DFT results

Calculations on Y8Si5C in I-4 (biaxially strained by +1.2% in the (001) plane) with PBEsol yield a density of states within about 0.4 eV of the Fermi energy of 0.421 states/eV per atom, an E(ε) − E(0) of 3.707 meV atom⁻¹ and a mean biaxial stress (tension positive) of 2.176 GPa. With r²SCAN, we obtain for Ti2Co3RhIn2 in Pn-3m a shear modulus μ of 79 GPa and a Young's modulus E of 204 GPa. Calculations on SrCa8Ag2 in C2/m with r²SCAN yield a hull distance of 89 meV atom⁻¹, a crystal binding energy relative to isolated atoms of 2.24 eV per atom and a calculated density of 2.44 g/cc. Calculations on AlMoO3 in P21/m with r²SCAN+U shifted to the HSE06 gap yield a direct-transition absorption onset at α = 1 × 10⁴ cm⁻¹ of 3.46 eV, a computed onset energy in excess of the band gap E_g of 0.42 eV, a direct-transition absorption onset at α = 10 × 10⁴ cm⁻¹ of 3.84 eV, an α_direct at λ = 589 nm of 0.00 per μm and an ideal solar cell efficiency for a 0.5 μm thick absorber with direct absorption only of 1.8 %.